DFT results

- antiperovskite InSc<sub>3</sub>C: PBE E<sub>form</sub> -0.72 eV/atom
- Mg4Pt4Ga (space group I4/mmm): PBE E<sub>form</sub> -0.70 eV/atom